Calculated properties

Crystal	Space group	Theory	Magnetic polarization J (spin only) [T]
ScMnFe2C	P4/mmm	r2SCAN + SOC	1.34
V7Sn	I4/mmm	r2SCAN + SOC	0.07
NiRh4ZnAl2	P4/mmm	r2SCAN + SOC	0.26
Fe5O8	C2/m	r2SCAN + SOC	0.33
Ag3F4	I-42d	r2SCAN + SOC	0.12
Co2Pt	C2/m	r2SCAN + SOC	1.35
CrRh4Ir	Cmmm	r2SCAN + SOC	0.13
Cr2Co3Ir3	Amm2	r2SCAN + SOC	0.15